DFT results

## CuLa2Pd (Amm2)
Meep, on r²SCAN results
extinction ratio of the wire-grid polariser at a wavelength of 193 nm: 10.0 dB
WGP transmittance at 193 nm: 24 %

## HN4NiSc4 (Immm)
Meep, on r²SCAN results
extinction ratio of the wire-grid polariser at a wavelength of 193 nm: 31.5 dB
WGP transmittance at 193 nm: 27 %

## orthorhombic InS (Pnnm), gap: HSE06, wavelength: 193, period: 100, width: 30, height: 150
an index that was given by hand results
remark: with an index that was given by hand
extinction ratio of the wire-grid polariser at a wavelength of 193 nm: 20.3 dB
WGP transmittance at 193 nm: 31 %
real part of the film's complex refractive index at 193 nm: 1.64
k (film, λ = 193 nm): 2.28

## Mn5O13Sr5 (P4/m)
Meep, on r²SCAN with the gap of HSE06 results
extinction ratio of the wire-grid polariser at a wavelength of 193 nm: 26.6 dB
WGP transmittance at 193 nm: 30 %